Computed values

Q: What does DFT (r2SCAN) give for Mn2WTi (P4/mmm)?
A: The ε2 at 0.5 eV excluding the intraband (Drude) term is 7.5, the ε2 at 0.75 eV excluding the intraband (Drude) term is 5.7, the ε2 at 1 eV excluding the intraband (Drude) term is 14, the ε2 at 1.25 eV excluding the intraband (Drude) term is 25, the ε2 at 1.5 eV excluding the intraband (Drude) term is 37 and the ε2 at 2 eV excluding the intraband (Drude) term is 49.